Computed values

* Ba₅Sb₄ [Cmce]: r2SCAN+rVV10 and r2SCAN frequency of the most intense IR-active phonon 105 1/cm, intensity of the strongest IR band 324 km/mol, total infrared intensity 1542 km/mol, highest polar longitudinal optical phonon frequency 134 1/cm